calcite-type ZnCO3, (10-14) facet, terminated by O over ZnCO, from the bulk band edges | HSE06 | surface ionization energy 8.30 eV
ferruccite (NaBF4) in No. 63, (001) facet, terminated by F over NaBF2, from the bulk band edges | HSE06 | surface ionization energy 11.09 eV
PbTiO3 in P2/c, (110) surface, ending in O over PbTi, from the bulk band edges | HSE06 | surface ionization energy 6.78 eV; vs experiment: PbTiO3 (P4mm): surface ionisation energy 6.9 eV (valence band maximum relative to vacuum)
sillimanite (Al2SiO5) in Pnma, (210) surface, ending in half a plane of AlO over half a plane of O, half a plane of O, half a plane of SiO2, half a plane of Al, half a plane of SiO2, half a plane of O, half a plane of O, AlO, Al, half a plane of AlO and O, from the bulk band edges | HSE06 | surface ionization energy 8.85 eV
γ-CuMoO4, (010) facet, terminated by O over O, Cu, MoO and O, from the bulk band edges | r2SCAN | surface ionization energy 6.90 eV
monoclinic CaTi2F10 in No. 5, (10-2) facet, terminated by F over F and CaTi2F6, from the bulk band edges | r2SCAN | surface ionization energy 10.14 eV
orthorhombic CuGa2AsSe2 in No. 36, (110) facet, 11.9 Å thick | r2SCAN | surface ionization energy 4.85 eV
triclinic NaCuZr2F11 in No. 2, (010) facet, terminated by CuF2 over F, from the bulk band edges | r2SCAN | surface ionization energy 8.20 eV
orthorhombic Ba3AlSb3 in No. 64, (001) facet | r²SCAN+rVV10 | surface ionization energy 3.34 eV
cubic ordered Mg0.25Cd0.75O in No. 215, (110) facet, terminated by O over 2 Cd, from the bulk band edges | HSE06 | surface ionization energy 6.67 eV
AlCr5Se8 in F-43m, (111) surface, ending in half a plane of Cr over Al, from the bulk band edges | r2SCAN | surface ionization energy 4.99 eV
Sr2Cr3O8 in P-1, (010) surface, ending in O over O and Sr, from the bulk band edges | r²SCAN+U | surface ionization energy 4.54 eV
triclinic GaS2 in No. 2, isolated sheet, number of layers: 1 | rSCAN | surface ionization energy 5.27 eV
tetragonal TmVO4 in No. 141, (110) facet, terminated by 2 O over TmV, from the bulk band edges | HSE06 (remark: 4f levels left out) | surface ionization energy 9.03 eV
KAcS2 in Fd-3m, (100) surface | r²SCAN+rVV10 | surface ionization energy 4.78 eV
monoclinic K8CaSc6GeS16 in No. 10, (221) facet | r2SCAN | surface ionization energy 4.77 eV